First-principles data

When tetragonal Bi1 Te8 Y1 in P4mm, No. 99 is calculated with r2SCAN, for the best-conducting or the mean polarisation, the energy of the lowest plasmon for the best-conducting or the mean polarisation is 17.09 eV. We ran r2SCAN, for the best-conducting or the mean polarisation on rhombohedral Ir2 Rh3 Sc1 in R3̄m, No. 166 and found that its energy of the lowest plasmon for the best-conducting or the mean polarisation is 10.70 eV. When SrNi2Si2 in I4/mmm (wavelength: 800, thickness: 10) is calculated with PBE, for the best-conducting or the mean polarisation, the energy of the lowest plasmon for the best-conducting or the mean polarisation is 14.72 eV. We ran r2SCAN+rVV10, for the best-conducting or the mean polarisation on Mg3Al6Pb2C5 in P-3m1 (wavelength: 633, thickness: 10) and found that its energy of the lowest plasmon for the best-conducting or the mean polarisation is 1.78 eV and its photon energy at which transitions between bands give an ε2 of 1 for the best-conducting or the mean polarisation is 0.55 eV. We ran r2SCAN, for the best-conducting or the mean polarisation on cubic Cu2 Mg1 Zr1 in Fm3̄m, No. 225 and found that its energy of the lowest plasmon for the best-conducting or the mean polarisation is 13.59 eV. We ran PBEsol, for the best-conducting or the mean polarisation on monoclinic Al3 Ge4 Mg4 in C2/m, No. 12 (wavelength: 300, thickness: 10) and found that its energy of the lowest plasmon for the best-conducting or the mean polarisation is 14.93 eV. We ran PBEsol, for the best-conducting or the mean polarisation on cubic Al1 Ga1 Pt1 in F4̄3m, No. 216 (wavelength: 633, thickness: 10) (remark: above a zero of ε1 at 2.75 eV that is too damped to count) and found that its energy of the lowest plasmon for the best-conducting or the mean polarisation is 16.15 eV. When trigonal Tc2 Zn1 Zr3 in P3̄m1, No. 164 (wavelength: 633, thickness: 10) is calculated with PBE, for the best-conducting or the mean polarisation, the energy of the lowest plasmon for the best-conducting or the mean polarisation is 14.25 eV. When trigonal Cu1 Li2 Sn2 in P3̄m1, No. 164 is calculated with r2SCAN, for the best-conducting or the mean polarisation (remark: above a zero of ε1 at 1.71 eV that is too damped to count), the energy of the lowest plasmon for the best-conducting or the mean polarisation is 13.51 eV. We ran r2SCAN, for the best-conducting or the mean polarisation on CaLu2Pd3 in P4/mmm and found that its energy of the lowest plasmon for the best-conducting or the mean polarisation is 11.03 eV. When tetragonal Ba2 Hg1 Mg2 in I4/mmm, No. 139 is calculated with r2SCAN, for the best-conducting or the mean polarisation, the energy of the lowest plasmon for the best-conducting or the mean polarisation is 6.55 eV. We ran r2SCAN, for the best-conducting or the mean polarisation on orthorhombic Ni3 Si4 Zr2 in Cmce, No. 64 (remark: above a zero of ε1 at 0.75 eV that is too damped to count) and found that its energy of the lowest plasmon for the best-conducting or the mean polarisation is 19.37 eV. When tetragonal In1 Na1 Pd2 in I4/mmm, No. 139 is calculated with r2SCAN, for the best-conducting or the mean polarisation, the energy of the lowest plasmon for the best-conducting or the mean polarisation is 7.15 eV. When CaW2B6 in Immm is calculated with r2SCAN, for the best-conducting or the mean polarisation, the energy of the lowest plasmon for the best-conducting or the mean polarisation is 20.96 eV. When tetragonal Bi1 O4 Th1 Y2 in P4/mmm, No. 123 is calculated with r2SCAN+rVV10, for the best-conducting or the mean polarisation, the energy of the lowest plasmon for the best-conducting or the mean polarisation is 2.03 eV. When CaTl2Pb in P4/mmm (wavelength: 532, thickness: 10) is calculated with PBEsol, for the best-conducting or the mean polarisation, the energy of the lowest plasmon for the best-conducting or the mean polarisation is 10.58 eV.